Calculated properties

## Fe₇Ni (I4/mmm, #139)
SevenNet-0 (machine-learned potential) results
lowest optical-branch frequency at the BZ center (negative for an imaginary mode): 114.5 1/cm

## antiperovskite Lu₃AlC
DFT (r2SCAN) results
shortest Lu–C distance: 2.36 Å
shortest Lu–Al distance: 3.34 Å

## BaCu₃Si (P4/nmm, #129)
DFT (r2SCAN) results
average net Bader charge per Ba atom: 1.21 e
average net Bader charge per Cu atom: -0.27 e
average net Bader charge per Si atom: -0.41 e

## Sr₃CaPu₂N₆ (C2/m, #12)
DFT (r2SCAN) results
electron effective mass: 5.60 mₑ